Simulation summary

compound; space group; case; theory; remark; lattice thermal conductivity along the c axis at 300 K [W/(m K)]
ordered Al0.5Ga0.5P; P-4m2; SL with (m, n) = (4, 4); r2SCAN meta-GGA; doubtful; 28.57